When Sr2Se5S in P1 is calculated with DFT-r2SCAN, the mean S NN distance is 2.238 Å.